r2SCAN, from the Fermi surface gives rhombohedral Li4Cd5As5 (R3m) an average plasma frequency of 2.10 eV.